Computed values

DFT (PBEsol) gives Ga$_{2}$Al$_{4}$Sb$_{3}$As$_{3}$ (No. 156) a unit cell volume (12 atoms) of 309.8 Å³.
DFT (PBEsol) predicts that Ba$_{2}$VNbO$_{6}$ (No. 123) has a unit-cell volume of 129.6 Å³ and a number of formula units Z of 1.
r2SCAN meta-GGA gives BaZrB$_{2}$O$_{6}$ (No. 5) a unit-cell volume (Z = 4) of 442.8 Å³.
vdW-DF-cx gives ZrTi$_{2}$VC$_{4}$ (No. 47) a volume of the conventional unit cell (8 atoms) of 83.57 Å³.
DFT (PBEsol) predicts that TiCo$_{2}$As$_{2}$ (No. 164) has a volume of the unit cell (5 atoms) of 71.29 Å³ and a volume per atom of 14.26 Å³.
r2SCAN+SOC gives Pt$_{3}$Pd (No. 221) a conventional cell volume of 60.66 Å³, a number of atoms in the cell of 4 and a volume per atom of 15.16 Å³.
r2SCAN meta-GGA gives TiTaMn (No. 107) a conventional cell volume of 89.17 Å³ and a number of formula units Z of 2.
r2SCAN meta-GGA predicts that MoPd$_{3}$ (No. 139) has a volume of the conventional unit cell of 118.3 Å³ and a number of atoms in the cell of 8.